First-principles data

AlZr3Ge2Te3 [Pmm2, No. 25] by r2SCAN+rVV10 -> shear modulus 64 GPa, Young's modulus 157 GPa
YIF2 [P-3m1, No. 164] by r2SCAN+rVV10 -> shear modulus 30 GPa, Young's modulus 77 GPa
GdCuS2 [P2_1/c, No. 14] by DFT-r2SCAN -> shear modulus 44.4 GPa, Young's modulus 113 GPa, Poisson ratio 0.28, density 6.24 g/cm³, hydrostatic bulk modulus 83.7 GPa, universal anisotropy index 0.28
MgSi [P2_1/m, No. 11] by DFT-r2SCAN -> shear modulus 36 GPa, Young's modulus 92 GPa
BiSc3Te2 [Immm, No. 71] by r2SCAN+rVV10 -> shear modulus 36.4 GPa, Young's modulus 92.7 GPa, Poisson ratio 0.27, density 6.45 g/cm³, hydrostatic bulk modulus 68.1 GPa, universal anisotropy index 1.9
YSc3C2Se2 [P3m1, No. 156] by DFT-r2SCAN -> shear modulus 81.5 GPa, Young's modulus 199 GPa, Poisson ratio 0.22, density 4.86 g/cm³, hydrostatic bulk modulus 117 GPa, universal anisotropy index 0.05
FeS [Cmc21] by r2SCAN+rVV10 -> shear modulus 37 GPa, Young's modulus 99 GPa
Sr6MgIn5 [Immm, No. 71] by DFT-r2SCAN -> shear modulus 17.6 GPa, Young's modulus 43.8 GPa, Poisson ratio 0.25, density 4.61 g/cm³, hydrostatic bulk modulus 28.8 GPa, universal anisotropy index 2.5
MoCoNi6 [Amm2, No. 38] by DFT-r2SCAN -> shear modulus 97.1 GPa, Young's modulus 255 GPa, Poisson ratio 0.31, density 9.50 g/cm³, hydrostatic bulk modulus 229 GPa, universal anisotropy index 1.3
Y2Ni4GeP3 [P4mm] by DFT-r2SCAN -> shear modulus 84 GPa, Young's modulus 211 GPa
ScNi6P4 [P-6m2] by DFT-r2SCAN -> shear modulus 70.0 GPa, Young's modulus 187 GPa, Poisson ratio 0.34, density 6.66 g/cm³, hydrostatic bulk modulus 189 GPa, universal anisotropy index 0.02
W2RhPt3 [Pmn2_1, No. 31] by DFT-r2SCAN -> shear modulus 117 GPa, Young's modulus 312 GPa